DFT results

We ran PBEsol on Zn5HgSe6 [No. 6] and found that its unit-cell volume (Z = 1) is 280.9 Å³ and its volume per atom is 23.41 Å³.
We ran HSE06 on Co2RhTi [No. 123] and found that its unit-cell volume (Z = 1) is 47.87 Å³.